## La2N4UZr (P2/m)
DFT-r2SCAN results
formation energy: -1.70 eV/atom

## CaSbY (P4/nmm)
PET-OMat-S (machine-learned potential) results
shear modulus (Hill average): 26.58 GPa
Young's modulus (Hill average): 66.35 GPa
elastic constant C11: 72.11 GPa
elastic constant C12: 25.79 GPa
elastic constant C13: 27.40 GPa
elastic constant C33: 92.82 GPa

## Rb2CrF8 (Pnma)
DFT-HSE06 results
calculated band gap: 2.17 eV

## S6Tb2Tl3Y (C2/m)
r2SCAN+rVV10 shifted to the HSE06 gap results
refractive index at long wavelengths: 2.59
electronic permittivity: 6.70
refractive index at 589 nm: 2.77
birefringence at long wavelengths: 0.077
birefringence at 589 nm: 0.097
onset of direct absorption at 1 per μm: 3.19 eV

## Fr3CmSb2O6 (P-3m1)
DFT-r2SCAN results
energy above hull: 0.0 meV/atom
density: 7.27 g/cm³
net moment: 0.00 μB per formula unit
formation energy with spin-orbit coupling: -2.000 eV/atom

## O12P3Zr2 (R-3c)
DFT-r2SCAN results
volume: 15.6 Å³/atom

## AsBa (C2/m)
r2SCAN+rVV10 results
quadrupole coupling size (As): 218 MHz
highest NQR line (As): 109 MHz

## AsCaPSi (I2_12_12_1)
r2SCAN+D3(BJ) results
calculated band gap: 1.39 eV

## Y8Si3PS4 (R-3m)
DFT-r2SCAN results
shear modulus: 54.1 GPa
Young's modulus: 132 GPa
Poisson ratio: 0.22
density: 4.29 g/cm³
hydrostatic bulk modulus: 78.8 GPa
universal anisotropy index: 0.41

## Bi2CaO4 (C2/c), Ca_{Bi} defect, 8f site at (0.08, 0.26, 0.99)
r2SCAN with HSE06 band edges results
transition level above valence band (0/-1): 0.95 eV
transition level below conduction band (0/-1): 2.71 eV

## LaCuSb2 (P4/nmm)
r2SCAN+rVV10 results
highest mode slope: 4.4 cm-1/GPa
highest mode Gruneisen parameter: 1.84
least Gruneisen parameter of modes from 50 cm-1: 1.1
bulk modulus: 72 GPa

## GeAsSe glass (atomic ratio Ge:As:Se = 34:21:45)
r2SCAN+rVV10 results
remark: a learned potential made the glass; this method failed its lab check; its conductivities tend to be low
Allen-Feldman thermal conductivity (600 K): 0.172 W/(m K)

## PbPtTi (F-43m)
EAM (force field) results
bulk modulus: 104 GPa

## Ba3GaN3 (P6_3/m)
DFT-r2SCAN results
highest phonon frequency: 586 cm-1
highest longitudinal phonon frequency at gamma: 583 cm-1
mean phonon frequency: 221 cm-1
Debye temperature of the mean phonon frequency: 424 K
widest phonon gap: 95 cm-1
zero point energy: 41.1 meV/atom

## CsGdTe3Zn (Cmcm)
DFT-r2SCAN results
largest atomic moment: 7.02 μB
magnetisation: 0.00 T
lead of parallel spins over the best other order: -2 meV per magnetic atom

## Bi2CaMg2 (P-3m1), V_{Mg} defect
r2SCAN+rVV10 with HSE06 band edges results
transition level above valence band (0/-1): 0.01 eV
transition level below conduction band (0/-1): 1.10 eV
transition level above valence band (-1/-2): 0.06 eV
transition level below conduction band (-1/-2): 1.06 eV